Simulation summary

Formula	Space group	Functional	Result
Ru2AlB2	I4/mmm	r2SCAN meta-GGA	mean net atomic charge of Ru from Bader analysis -1.06 e; mean net atomic charge of Al from Bader analysis 1.91 e; mean net atomic charge of B from Bader analysis 0.10 e
C₁₀H₁₅AuClOP	#2	r2SCAN+rVV10	mean net atomic charge of Au from Bader analysis 0.04 e; mean net atomic charge of H from Bader analysis 0.08 e; mean net atomic charge of C from Bader analysis -0.14 e; mean net atomic charge of P from Bader analysis 2.24 e; mean net atomic charge of O from Bader analysis -1.42 e; mean net atomic charge of Cl from Bader analysis -0.58 e
Ba₄AgAuO	#63	r2SCAN meta-GGA	mean net atomic charge of Ba from Bader analysis 1.18 e; mean net atomic charge of Ag from Bader analysis -1.50 e; mean net atomic charge of Au from Bader analysis -1.73 e; mean net atomic charge of O from Bader analysis -1.48 e
Ni₂CrSnO₆	#146	r2SCAN+U	mean net atomic charge of Ni from Bader analysis 1.37 e; mean net atomic charge of Cr from Bader analysis 1.96 e; mean net atomic charge of Sn from Bader analysis 2.55 e; mean net atomic charge of O from Bader analysis -1.21 e
CaScTaIr2	I-4m2	r2SCAN meta-GGA	mean net atomic charge of Ca from Bader analysis 1.42 e; mean net atomic charge of Sc from Bader analysis 1.51 e; mean net atomic charge of Ta from Bader analysis 1.07 e; mean net atomic charge of Ir from Bader analysis -2.00 e
C₆H₁₀Ag₂I₂N₂S₂	#2	r2SCAN+rVV10	mean net atomic charge of Ag from Bader analysis 0.37 e; mean net atomic charge of C from Bader analysis 0.31 e; mean net atomic charge of N from Bader analysis -1.26 e; mean net atomic charge of H from Bader analysis 0.07 e; mean net atomic charge of S from Bader analysis 0.05 e; mean net atomic charge of I from Bader analysis -0.44 e
Ba3Nb4O12	Im-3m	r2SCAN meta-GGA	mean net atomic charge of Ba from Bader analysis 1.57 e; mean net atomic charge of Nb from Bader analysis 2.68 e; mean net atomic charge of O from Bader analysis -1.29 e
CsRbRe₂O₈	#166	r2SCAN meta-GGA	mean net atomic charge of Cs from Bader analysis 0.94 e; mean net atomic charge of Rb from Bader analysis 0.91 e; mean net atomic charge of Re from Bader analysis 2.89 e; mean net atomic charge of O from Bader analysis -0.95 e
Ga3Al13	Amm2	r2SCAN meta-GGA	mean net atomic charge of Ga from Bader analysis -0.77 e; mean net atomic charge of Al from Bader analysis 0.18 e
MgPd₄Te	#38	r2SCAN meta-GGA	mean net atomic charge of Mg from Bader analysis 1.61 e; mean net atomic charge of Pd from Bader analysis -0.43 e; mean net atomic charge of Te from Bader analysis 0.11 e
Ni21Ga2B6	Fm-3m	r2SCAN meta-GGA	mean net atomic charge of Ni from Bader analysis 0.03 e; mean net atomic charge of Ga from Bader analysis 0.55 e; mean net atomic charge of B from Bader analysis -0.29 e
Li3Gd(BO3)2	P21/c	r2SCAN meta-GGA	mean net atomic charge of Li from Bader analysis 0.90 e; mean net atomic charge of Gd from Bader analysis 2.21 e; mean net atomic charge of B from Bader analysis 2.41 e; mean net atomic charge of O from Bader analysis -1.62 e
V₄Mo₂Al₃C₃	#15	r2SCAN meta-GGA	mean net atomic charge of V from Bader analysis 1.06 e; mean net atomic charge of Mo from Bader analysis 0.31 e; mean net atomic charge of Al from Bader analysis 0.03 e; mean net atomic charge of C from Bader analysis -1.65 e
Fr₂LiYbBr₆	#225	r2SCAN+rVV10	mean net atomic charge of Fr from Bader analysis 0.86 e; mean net atomic charge of Li from Bader analysis 0.92 e; mean net atomic charge of Yb from Bader analysis 1.93 e; mean net atomic charge of Br from Bader analysis -0.76 e
YAu4Zn	C2/m	r2SCAN meta-GGA	mean net atomic charge of Y from Bader analysis 1.90 e; mean net atomic charge of Au from Bader analysis -0.62 e; mean net atomic charge of Zn from Bader analysis 0.56 e
TiSeO₃F₂	#14	r2SCAN+rVV10	mean net atomic charge of Ti from Bader analysis 2.46 e; mean net atomic charge of Se from Bader analysis 2.23 e; mean net atomic charge of O from Bader analysis -1.10 e; mean net atomic charge of F from Bader analysis -0.70 e
BaTiRhP₂	#119	r2SCAN meta-GGA	mean net atomic charge of Ba from Bader analysis 1.35 e; mean net atomic charge of Ti from Bader analysis 1.51 e; mean net atomic charge of Rh from Bader analysis -0.48 e; mean net atomic charge of P from Bader analysis -1.19 e
CsKBr₂F₂	#107	r2SCAN+rVV10	mean net atomic charge of Cs from Bader analysis 0.88 e; mean net atomic charge of K from Bader analysis 0.89 e; mean net atomic charge of Br from Bader analysis -0.08 e; mean net atomic charge of F from Bader analysis -0.81 e
Cs₃AcV₂S₈	#164	r2SCAN+rVV10	mean net atomic charge of Cs from Bader analysis 0.84 e; mean net atomic charge of Ac from Bader analysis 2.08 e; mean net atomic charge of V from Bader analysis 1.64 e; mean net atomic charge of S from Bader analysis -0.98 e
Er₂S₃	#62	r2SCAN meta-GGA	mean net atomic charge of Er from Bader analysis 1.96 e; mean net atomic charge of S from Bader analysis -1.31 e
LaGa2Al6	P4/mmm	r2SCAN meta-GGA	mean net atomic charge of La from Bader analysis 1.35 e; mean net atomic charge of Ga from Bader analysis -1.63 e; mean net atomic charge of Al from Bader analysis 0.32 e
Sc₂Zn₁₆Sn	#160	r2SCAN meta-GGA	mean net atomic charge of Sc from Bader analysis 1.52 e; mean net atomic charge of Zn from Bader analysis -0.17 e; mean net atomic charge of Sn from Bader analysis -0.35 e
Bi₃SbO₇	#2	r2SCAN meta-GGA	mean net atomic charge of Bi from Bader analysis 1.97 e; mean net atomic charge of Sb from Bader analysis 3.08 e; mean net atomic charge of O from Bader analysis -1.28 e
Tl₂GeS₃	#12	r2SCAN+rVV10	mean net atomic charge of Tl from Bader analysis 0.62 e; mean net atomic charge of Ge from Bader analysis 1.38 e; mean net atomic charge of S from Bader analysis -0.87 e
K₄ThPu₃S₈	#166	r2SCAN+rVV10	mean net atomic charge of K from Bader analysis 0.80 e; mean net atomic charge of Th from Bader analysis 2.33 e; mean net atomic charge of Pu from Bader analysis 1.73 e; mean net atomic charge of S from Bader analysis -1.34 e
NbZnGa₂	#119	r2SCAN meta-GGA	mean net atomic charge of Nb from Bader analysis 0.77 e; mean net atomic charge of Zn from Bader analysis -0.14 e; mean net atomic charge of Ga from Bader analysis -0.32 e
Li₂BiInSe₄	#10	r2SCAN meta-GGA	mean net atomic charge of Li from Bader analysis 0.91 e; mean net atomic charge of Bi from Bader analysis 1.19 e; mean net atomic charge of In from Bader analysis 1.26 e; mean net atomic charge of Se from Bader analysis -1.07 e
ZrPdCuSi₂	#119	r2SCAN meta-GGA	mean net atomic charge of Zr from Bader analysis 1.62 e; mean net atomic charge of Pd from Bader analysis -0.99 e; mean net atomic charge of Cu from Bader analysis -0.11 e; mean net atomic charge of Si from Bader analysis -0.26 e
C7H4N3OTl	P-1	r2SCAN+rVV10	mean net atomic charge of Tl from Bader analysis 0.79 e; mean net atomic charge of C from Bader analysis 0.38 e; mean net atomic charge of O from Bader analysis -0.70 e; mean net atomic charge of N from Bader analysis -1.03 e; mean net atomic charge of H from Bader analysis 0.08 e
Sr₂Rh₄ZnGa₃	#115	r2SCAN meta-GGA	mean net atomic charge of Sr from Bader analysis 1.40 e; mean net atomic charge of Rh from Bader analysis -0.92 e; mean net atomic charge of Zn from Bader analysis 0.19 e; mean net atomic charge of Ga from Bader analysis 0.23 e
CaLaY2Bi4	P2/m	r2SCAN+rVV10	mean net atomic charge of Ca from Bader analysis 1.40 e; mean net atomic charge of La from Bader analysis 1.55 e; mean net atomic charge of Y from Bader analysis 1.69 e; mean net atomic charge of Bi from Bader analysis -1.58 e
BaAu₅In₂	#71	r2SCAN meta-GGA	mean net atomic charge of Ba from Bader analysis 1.39 e; mean net atomic charge of Au from Bader analysis -0.56 e; mean net atomic charge of In from Bader analysis 0.70 e